MACE-MPA-0 (machine-learned potential) predicts that B2 CoFe (+2.4% biaxial strain in the (110) plane, other dimensions held) has a lowest zone-center optical phonon frequency (negative if imaginary) of 201.8 cm⁻¹.
DFT-r2SCAN predicts that CdSc2S4 in Fd-3m has an average phonon frequency of the Cd atoms of 102 cm⁻¹, an average phonon frequency of the Sc atoms of 206 cm⁻¹ and an average phonon frequency of the S atoms of 241 cm⁻¹.
DFT-r2SCAN predicts that triclinic PbBi6O4(PO4)4 in P-1, triclinic has a G of 37.4 GPa, an elastic modulus of 94.6 GPa, a negative ratio of transverse to axial strain of 0.26, a crystal density of 7.38 g/cm³, a hydrostatic bulk modulus of 66.3 GPa and an elastic anisotropy index Aᵁ of 0.89.
DFT-r2SCAN predicts that LaAs2P in Pm (at 600 K) has a frequency ω at which the normalized cumulative κ_L of 100 nm grains reaches 50% of 68 cm⁻¹ and a frequency ω at which the normalized cumulative κ_L of 100 nm grains reaches 90% of 132 cm⁻¹.
DFT-PBEsol gives PdAg in Pmma a mean atomic volume of 15.6 Å³ per atom.
DFT-PBEsol gives rhombohedral Pb4SSeTe2 in R-3m, rhombohedral a mean atomic volume of 30.1 Å³ per atom.
DFT-HSE06 gives tetragonal AgMnZnAsTe4 in I-4, tetragonal a computed band-gap energy of 1.07 eV.
r²SCAN with HSE06 band edges predicts that a substitutional K impurity at the Ba site (K_Ba) in monoclinic BaSc2Si3O10 in P2_1/m, monoclinic (remark: further charges may be stable) has a ZPL energy for electron capture by the 0 charge state of 5.42 eV, a structural relaxation energy after a defect of charge 0 captures an electron of 1.36 eV, a mean phonon energy of the q → q − 1 electron-capture transition with q = 0 of 75 meV, a lower bound on the HR factor for electron capture at charge 0 of 18.2, a classical barrier height E_b for radiationless electron capture at defect charge 0 of 3.04 eV and a luminescence peak if a centre of charge 0 captures an electron radiatively of 4.06 eV.
DD-r²SCANH with spin-orbit coupling predicts that monoclinic HfO2 in P21/c has a computed band-gap energy of 6.54 eV. In the lab, it shows a band gap of 5.8 eV (monoclinic).
PBEsol+SOC predicts that rhombohedral BaCoF6 in R-3m, rhombohedral has an electronic density of states near the Fermi level (within about 0.2 eV) of 0.827 states/eV per atom, a maximum site-projected spin moment of 0.764 μ_B and a magnitude of the largest atomic orbital magnetic moment of 0.233 μ_B.
DFT-r2SCAN gives RhPt2Au in P4/mmm a magnetic transition temperature from mean-field theory (MFT) of 799 K, a Curie–Weiss temperature of 729 K and a width of the magnon spectrum of 925 meV.
r²SCAN+rVV10 predicts that the (01-1) face of triclinic SmHgW2O8 in P-1, triclinic has a surface energy σ of 0.80 J/m2.
DFT-r2SCAN predicts that monoclinic AcIrH4 in C2/c, monoclinic has an elastic tensor component C11 of 114 GPa, an elastic tensor component C12 of 54.9 GPa, an elastic tensor component C13 of 50.6 GPa, an elastic tensor component C22 of 109 GPa, an elastic tensor component C23 of 52.4 GPa and an elastic tensor component C33 of 124 GPa.
r²SCAN+rVV10 shifted to the HSE06 gap gives monoclinic Sr2Ag2US6 in C2/m, monoclinic a computed E_onset − E_g of 0.19 eV, an absorption threshold for vertical transitions at α = 10 μm⁻¹ of 2.16 eV, an optical absorption coefficient for vertical transitions at a wavelength of 589 nm of 5.5 per μm and a photovoltaic efficiency limit of a 0.5 μm film from direct optical transitions of 24.8 %.
DFT-r2SCAN gives tetragonal MnRh4Al5 in P4/mmm, tetragonal an ε′(633 nm) of -1.1 and an imaginary dielectric function ε_2(633 nm) of 15.
DFT-r2SCAN gives Na2UF8 in I4/mmm a bulk modulus B of 28 GPa.
rVV10 gives V3S2 in I4/mmm (at 3 GPa) a mean atomic volume of 14.6 Å³ per atom.
DFT-r2SCAN gives the (103) face of tetragonal Ir2ZnB2 in I4/mmm, tetragonal (remark: on (103), next to Ir) a r²SCAN barrier height E_b for dissociative chemisorption of gaseous CH4 of 0.81 eV and a r2SCAN transition-state energy for CH4 dissociation of 0.81 eV.
r²SCAN+rVV10 predicts that monoclinic Rb2USb2Se6 in C2/m, monoclinic has a conduction-band density-of-states effective mass of 15 m₀, an effective density of states at the conduction band edge at 300 K of 1.4e+21 cm⁻³, a gap to the next-higher conduction band in the same spin channel of 0.00 eV, an effective hole mass of 7.4 m₀, an effective hole mass for density of states calculations of 6.5 m₀ and an effective valence band density of states (300 K) of 4.1e+20 cm⁻³.
r²SCAN+U+rVV10 gives trigonal MnWO4(SeO3) in P-3, trigonal a magnetic moment of 0.00 Bohr magnetons per atom.
DFT-r2SCAN predicts that monoclinic Ba2Pd6SnGe in C2/m, monoclinic has a Drude plasma energy ħΩ_p of 3.34 eV, a root mean square (RMS) electron velocity on the Fermi surface of 4.80 ×10⁵ m/s, an interconnect figure of merit ρλ of 22.8 ×10⁻¹⁶ Ω m², a lowest Drude plasma frequency of 3.32 eV, a largest intraband plasma frequency of 3.37 eV and a product of bulk resistivity and mean free path (ρ_0λ) along the optimal axis of 20.7 ×10⁻¹⁶ Ω m².
r²SCAN+rVV10 gives PdGeTe4 in P2/m a bulk resistivity times mean free path along the axis where the product is largest of 15.9 ×10⁻¹⁶ Ω m².
DFT-PBEsol predicts that Cl substituting for S in RhBiS2 in R-3m (1 in 14) has a substitution energy E_sub of 0.20 eV.
r²SCAN+rVV10 gives FrCeCdSe3 in Cmcm a Ce spin moment magnitude (with SOC) of 1.01 μ_B.